{"compound": "K3DyV2O8", "space_group": "P-3m1", "method": "HSE", "high-frequency relative permittivity": 3.04, "refr. index": 1.74, "birefringence": 0.001, "below-bandgap Fresnel reflectance": 0.073, "α_el [Å³ per formula unit]": 22.0}
{"compound": "Hf₀.₅₆Zr₀.₄₄O₂ glass", "method": "r2SCAN+rVV10", "remark": "a learned potential made the glass; this method failed its lab check; its conductivities tend to be low", "κ_AF at 600 K [W/m-K]": 1.06}
{"compound": "Ca₆Ir₂In", "space_group": "Immm", "method": "r²SCAN", "energy above hull (E_hull) [meV atom⁻¹]": 23, "cohesion energy [eV per atom]": 3.63, "crystal density [g/cm³]": 4.83, "ΔH_f (incl. SOC) [eV per atom]": -0.377}
{"compound": "Ba₂Sr(PO₄)₂", "space_group": "R-3m", "system": "electrons", "method": "HSE06+SOC", "maximum S²σ/τ at room temperature [×10¹⁰ W/(m K² s)]": 13, "maximum S²σ/τ at 600 K [×10¹⁰ W/(m K² s)]": 31, "maximum S²σ/τ at 900 K [×10¹⁰ W/(m K² s)]": 52}
{"compound": "monoclinic HfO2", "space_group": "P21/c", "system": "Nb on Hf's site next to S on O's site", "method": "r²SCAN", "remark": "some electrons of Nb_Hf–S_O(-2) may be the host's own; a level of Nb_Hf–S_O may be missing", "binding energy of the complex for Nb_{Hf}⁻ + S_{O}⁻ → (Nb_{Hf}-S_{O})²⁻ (positive = bound) [eV]": 0.62}
{"compound": "Ba3Au4P2", "space_group": "C2/m", "method": "r2SCAN+rVV10", "elastic constant C11 [GPa]": 96.9, "elastic constant C12 [GPa]": 43.5, "elastic constant C13 [GPa]": 43.6, "elastic constant C22 [GPa]": 130, "elastic constant C23 [GPa]": 45.4, "elastic constant C33 [GPa]": 101}
{"compound": "MgLaCu2Ga2", "space_group": "P-3m1", "system": "(10-10) surface, 11.0 Å film", "method": "HSE", "theoretical bandgap energy [eV]": 0.00}
{"compound": "Cs3BiCl6", "space_group": "C2/c", "method": "r2SCAN+rVV10", "energy above hull (E_hull) [meV atom⁻¹]": 0.0, "cohesion energy [eV per atom]": 3.25, "crystal density [g/cm³]": 3.88, "ΔH_f (incl. SOC) [eV per atom]": -1.933, "experimental value": "density 3.64 g/cm³ (298 K)"}
{"compound": "LiVN₂", "space_group": "Pna2₁", "method": "r2SCAN shifted to the HSE06 gap", "RI at 589 nm (along a)": 3.35, "refractive index n along [010] at λ = 589 nm": 3.15, "refractive index at 589 nm for light polarized along c": 3.22}
{"compound": "MgSb2O6", "space_group": "P42/mnm", "method": "r²SCAN", "frequency-pressure slope of the highest phonon mode [cm-1/GPa]": 6.2, "mode Grüneisen parameter of the highest-frequency phonon": 1.44, "lowest mode Grüneisen constant from 50 cm-1 upwards": -4.4, "bulk modulus B [GPa]": 185}
{"compound": "BaAuAs₂", "space_group": "Cmcm", "method": "r2SCAN+rVV10", "ρ × λ (worst axis) [×10⁻¹⁶ Ω m²]": 90.2}
{"compound": "I4/mmm Hf₃Te₂ (001) on an I4/mmm HfH₂ (101) substrate, fit 2", "method": "r2SCAN+rVV10", "work of separation per unit area [J/m²]": 0.592, "minimum atom–atom distance between film and substrate [Å]": 2.66, "contact potential V_c [eV]": 0.304}
{"compound": "VF₃ (vanadium trifluoride)", "space_group": "Pm-3m", "system": "spins up-up-down-down", "method": "GGA-PBEsol", "avg. NN distance r_NN [Å]": 1.918}
{"compound": "Sr5InAl8", "space_group": "R-3m", "method": "r²SCAN", "ρ × λ (worst axis) [×10⁻¹⁶ Ω m²]": 48.8}
{"compound": "Hf₄CB", "space_group": "I4₁md", "method": "r²SCAN", "average volume per atom [Å³ per atom]": 17.1}
{"compound": "CaYPtAu", "space_group": "Amm2", "method": "r²SCAN", "ρ × λ (worst axis) [×10⁻¹⁶ Ω m²]": 18.8}